According to r2SCAN, against HSE06's band edges, V on Sn's site in rutile SnO2 [P42/mnm] has a peak emission energy E<sub>em</sub> of the defect of 0.96 eV and a defect capture barrier E<sub>b</sub> (classical) of 0.34 eV.